Compound	Space group	Theory	Remark	Result
GaScCaO<sub>4</sub>	Pnma	hybrid DFT (HSE06)	-	magnetic moment 0.00 μB/formula unit
Ni<sub>16</sub>Dy<sub>6</sub>Si<sub>7</sub>	Fm-3m	DFT (r2SCAN)	4f moments left out	magnetic moment per formula unit 0.00 μB
Ni<sub>2</sub>ZrYGe<sub>4</sub>	Immm	DFT (r2SCAN)	-	total magnetic moment 0.00 μB per formula unit
CNCl	Pmmn	DFT (r2SCAN)	-	magnetic moment per formula unit 0.00 μB
Mg2MnTi3O8	P213	DFT (r2SCAN)	-	total magnetic moment 0.00 μB per formula unit
ReRuP	Pnma	DFT (r2SCAN)	-	net magnetic moment per f.u. 0.00 Bohr magnetons
Mn6AlVO16	Fmmm	r²SCAN+U	the magnetic order is undecided	total spin moment per formula unit 6.0 μB
Al<sub>4</sub>CaAs<sub>4</sub>S	Pmn2<sub>1</sub>	DFT (r2SCAN)	-	magnetic moment 0.00 μB/formula unit